Computed values

With r2SCAN, we obtain for TiSrTeO6 (P-31c, No. 163) a hole polaron coupling constant (Froehlich alpha) of 5.72 and an effective longitudinal optical phonon frequency of 65 meV.
Calculations on Au2Pd5La (I4/mmm, No. 139) with r2SCAN yield a modulus of elasticity in shear of 35.5 GPa, an elastic modulus (E) of 97.9 GPa, a Poisson ratio of 0.38, a crystal density of 12.7 g/cm^3, a hydrostatic bulk modulus of 134 GPa and a universal anisotropy factor A_U of 1.7.
With r2SCAN+rVV10, we obtain for MgPSeS2 (C2/m, No. 12) an enthalpy of formation of -0.85 eV per atom.
With r2SCAN, we obtain for the complex formed by a Ga-for-Sn substitution and an Al-for-Sn substitution (Ga_Sn–Al_Sn) in rutile SnO2 (remark: the host may rearrange around Al_Sn–Ga_Sn(+1); a lower state of Al_Sn–Ga_Sn(+1) may be missing) a (-1/+1) thermodynamic transition level above the valence band edge of -0.10 eV.
Calculations on P2O5 (C2221, No. 20) with r2SCAN yield an enthalpy of formation of -2.06 eV per atom. In experiments on P4O10 (hexagonal, R3c), the formation enthalpy is -2984 kJ/mol (298 K).
With LDA, we obtain for Pb2SeO4F2 (C2/c, No. 15) a conduction-band effective mass of 0.80 m_e.
With r2SCAN, we obtain for BaN3Cl (P21/m, No. 11) (300 K) a lattice thermal conductivity κ_L of 1.8 W/mK, a monoisotopic lattice thermal conductivity of 1.8 W/mK, a lattice contribution to the thermal conductivity with 100 nm grains of 1.5 W/mK, a phonon thermal diffusivity of 1.1 mm²/s and a C_V/V of 1.64 MJ/(m³ K).
With r2SCAN+U shifted to the HSE06 gap, we obtain for Mo2VCrO6 (R3, No. 146) a computed absorption onset energy minus bandgap of 0.01 eV, a direct absorption edge (α = 10 μm⁻¹) of 2.51 eV, an α at 589 nm (direct transitions only) of 3.0 per μm and an ideal solar conversion efficiency of a 0.5 micron thick PV cell without phonon-assisted absorption of 20.5 %.
Calculations on a P-for-Se substitution (P_Se) (site 3 of 7) in ordered ZrPtS0.5Se3.5 (P3m1, No. 156) (sublattice concentration 1/21) with r2SCAN+D3(BJ) yield an electronic DOS in a window of about ±0.4 eV centered on the Fermi energy of 0.140 states/eV per atom.
With r2SCAN+rVV10, we obtain for a NaCl (110) (Fm-3m)/SrCN2 (01-12) (R-3m) stack a work per unit area to separate the interface into two free surfaces of 0.749 J m-2, a shortest interatomic distance across the interface of 2.41 Å and a potential step due to the interface dipole of 0.265 eV.
With r2SCAN, we obtain for B20 PtAl (P213) a bulk modulus B_0 of 204 GPa.
Calculations on Pb2HgBr4 (C2/m, No. 12) with rev-vdW-DF2 yield a bulk modulus B_0 of 9 GPa.
With r2SCAN, we obtain for SrSnTeO6 (P312) an enthalpy of formation of -1.96 eV per atom.
With r2SCAN+rVV10 with HSE06 band edges, we obtain for S vacancy in Ta2Sb2S7 (Imm2) (site 4d at 0 0.31 0.18) (remark: further charges may be stable) a (-2/0) thermodynamic transition level above the valence band edge of 0.65 eV and a (-2/0) thermodynamic transition level below the conduction band edge of 0.00 eV.
With r2SCAN, we obtain for Sc4GaSiC2 (P-6m2) an optical absorption per unit volume of a small spherical particle in water between 400 and 700 nm of 22 μm²/μm³ and an optical absorption per unit volume of a small spherical particle in water between 700 and 1350 nm of 5.3 μm²/μm³.
Calculations on Ir3Os3SrBa2B6 (Cmme, No. 67) with r2SCAN yield a bulk modulus B_0 of 103 GPa.
Calculations on the (100) surface of Mg2SnSiP4 (I-4) (8.7 Å film) with r2SCAN+rVV10 yield a surface EA of 3.81 eV.
Calculations on InAu5Ba12 (Immm, No. 71) with r2SCAN yield a computed electronic band gap E_g with SOC included of 0.00 eV.
With r2SCAN, we obtain for Ir5W4Mg (P4/mmm, No. 123) a Mg-site V_zz of 0.09 ×10²¹ V/m², a magnesium electric field gradient (EFG) asymmetry parameter of 0.00, an absolute value of the nuclear quadrupole coupling constant of magnesium of 0.417 MHz and a position of the highest-frequency peak in the magnesium NQR spectrum of 0.125 MHz.
With r2SCAN+U, we obtain for CdMnO3 (R-3) an energy above the convex hull of 20 meV per atom and a crystal density of 6.34 g/cm^3.
Calculations on the V3Rh/InAlAs2 (001) metal-semiconductor junction with r2SCAN with HSE06 band edges (remark: this method failed its lab check) yield a p-type Schottky barrier height of 0.78 eV.
With r2SCAN+rVV10, we obtain for a ScPd3 (100) (Pm-3m)/BN (100) (F-43m) stack (remark: this method failed a lab check: work of separation) a work per unit area to separate the interface into two free surfaces of 3.16 J m-2.
Calculations on Pt4Zr2HfSb4 (I-42m, No. 121) with HSE06 yield a computed direct band gap of 1.92 eV, a computed electronic band gap E_g with SOC included of 1.13 eV and a computed lowest direct energy gap with spin–orbit effects of 1.77 eV.
With r2SCAN+rVV10, we obtain for Li2PdCl5 (Cmcm) an average Bader volume of Li of 3.8 Å³, an average Bader volume of Pd of 13.7 Å³ and an average Bader volume of Cl of 29.5 Å³.
Calculations on holes in Ga3AsS3 (Cm, No. 8) with HSE06+SOC yield a Seebeck coefficient at 300 K and a carrier concentration of 1e+18 cm⁻³ of 540 μV/K, a Seebeck coefficient at 300 K and a carrier concentration of 1e+19 cm⁻³ of 343 μV/K, a Seebeck coefficient at 300 K and a carrier concentration of 1e+20 cm⁻³ of 161 μV/K and a Seebeck coefficient at 300 K and a carrier concentration of 1e+21 cm⁻³ of 31 μV/K.
Calculations on MgBi4O8 (P-1, No. 2) with HSE06+SOC yield an intrinsic S at T = 900 K (DOS scattering model) of -796 μV/K.
With r2SCAN with HSE06 band edges, we obtain for Ba on K's site in K2(OH)Br (P21/m) (site 2e at 0.21 0.25 0.97) (remark: further charges may be stable) a (0/+1) thermodynamic transition level above the valence band edge of 4.99 eV and a donor ionization energy (0/+1) of 0.18 eV.
Calculations on AuRb3Po (P63/m, No. 176) with r2SCAN+rVV10 yield an Au 5d partial density of states at the Fermi level per eV per Au atom of 0.014 and a Po 6p partial density of states at the Fermi level per eV per Po atom of 0.13.
With r2SCAN+U, we obtain for SnPuK2Br8 (P2/m, No. 10) a computed direct band gap of 0.39 eV and a computed electronic band gap E_g with SOC included of 0.07 eV.
Calculations on MoNaF4 (P21/c, No. 14) with r2SCAN+U yield a maximum local spin magnetic moment μ_spin within a sphere of 1.68 Bohr magnetons and an energy of the lowest competing magnetic order relative to the lowest altermagnetic order of -0.9 meV per magnetic atom.
Calculations on GaIrNiMn (I-4m2, No. 119) with r2SCAN yield a real part of the dielectric constant at a wavelength of 633 nm of 2.7 and an imaginary part of the relative permittivity at 633 nm of 37.
Calculations on Zn2YGdAs2O2 (P4mm, No. 99) with r2SCAN yield a conduction-band effective mass of 0.41 m_e.